DFT results

crystal  symmetry  case  functional  remark  result
TaLaBa₂O₆  C2/m  p-type carriers  HSE06 + SOC  -  highest power factor over relaxation time (300 K) 25 ×10¹⁰ W/(m K² s); highest power factor over relaxation time (600 K) 38 ×10¹⁰ W/(m K² s); highest power factor over relaxation time (900 K) 44 ×10¹⁰ W/(m K² s)
Cr₂FeBaO₈  P1̄  -  HSE06  -  computed band gap 1.60 eV
C14H8O4  P21/c  -  r²SCAN+rVV10 shifted to the HSE06 gap  -  refractive index at 589 nm (at 43° from a) 1.95; refractive index at 589 nm (along b) 2.08; refractive index at 589 nm (at 39° from c) 2.61
NpNaI₄  C2/m  -  r²SCAN+rVV10 shifted to the HSE06 gap  -  computed onset above band gap 0.11 eV; onset of direct absorption at 10 per μm 2.71 eV; direct absorption at 589 nm 0.00 per μm; efficiency of an ideal solar cell 0.5 μm thick by direct absorption 8.0 %
Zn₃PtSc₄  Pmmm  -  r2SCAN  -  colour CIELAB (L*) 75; colour CIELAB (a*) 0.00; colour CIELAB (b*) 7; colour CIELAB (C*) 7
SrCrMn2F8  Cmmm  (100) surface, 3.5 Å film  r²SCAN+rVV10  not the ground state  work function 3.89 eV
NiNaRb₂F₆  I4/mmm  -  r²SCAN+U shifted to the HSE06 gap  -  onset of direct absorption at 1 per μm 3.12 eV; computed onset above band gap 0.33 eV; onset of direct absorption at 10 per μm 4.57 eV; direct absorption at 589 nm 0.00 per μm; efficiency of an ideal solar cell 0.5 μm thick by direct absorption 2.8 %
La8Bi3Te4Se  R-3m  -  r²SCAN+rVV10  -  states at the Fermi level per eV per atom of its element (La 5d) 0.64; states at the Fermi level per eV per atom of its element (La 4f) 0.13; states at the Fermi level per eV per atom of its element (Bi 6s) 0.002; states at the Fermi level per eV per atom of its element (Bi 6p) 0.091; states at the Fermi level per eV per atom of its element (Te 5s) 0.004; states at the Fermi level per eV per atom of its element (Te 5p) 0.057